Computed values

Within hybrid DFT (HSE06), antifluorite Mg2Ge (Fm-3m) is found to have a conventional cell volume of 260.0 Å³ and a number of atoms in the cell of 12.

CaMn4Au3O12 (Im-3) was studied in r2SCAN+U, where its conventional cell volume equals 426.8 Å³ and its number of atoms in the cell equals 40.

Within DFT (PBEsol), hexagonal FeNiGe (remark: not the ground state) is found to have a conventional cell volume of 69.77 Å³ and a number of atoms in the cell of 6.

Within DFT (PBEsol), Ti<sub>6</sub>IrPt (Pm-3, cubic) is found to have a conventional cell volume (8 atoms) of 122.4 Å³ and a volume per atom of 15.30 Å³.

Cs<sub>2</sub>AgRhCl<sub>6</sub> (Fm-3m, cubic) was studied in PET-OMAD-S (machine-learned potential), where its conventional cell volume (Z = 4) equals 1012 Å³.

Within PBE+D3(BJ), Li<sub>4</sub>OI<sub>2</sub> (I4/mmm, tetragonal) is found to have a conventional cell volume of 241.0 Å³ and a number of formula units Z of 2.

Hg3SiO2F6 (P-3m1) was studied in r2SCAN+rVV10, where its conventional cell volume (12 atoms) equals 181.8 Å³.

WTaIr<sub>2</sub>Co<sub>4</sub> (Amm2, orthorhombic) was studied in DFT (PBEsol), where its conventional cell volume (16 atoms) equals 200.9 Å³.

BaCu<sub>2</sub>As<sub>2</sub> (I4/mmm, tetragonal) was studied in DFT (r2SCAN), where its conventional cell volume equals 208.4 Å³ and its number of atoms in the cell equals 10.

SnHf<sub>5</sub>N<sub>8</sub> (R-3m, rhombohedral) was studied in MACE-MPA-0 (machine-learned potential), where its conventional cell volume (hexagonal axes, Z = 3) equals 555.6 Å³.

SrAgIn<sub>2</sub> (R3m, rhombohedral) was studied in hybrid DFT (HSE06), where its conventional cell volume (hexagonal axes) equals 349.1 Å³, its number of formula units Z equals 3 and its volume per atom equals 29.09 Å³.

Within r2SCAN+rVV10, HgIn<sub>4</sub>Te<sub>3</sub> (P2/c, monoclinic) is found to have a conventional cell volume (16 atoms) of 467.8 Å³.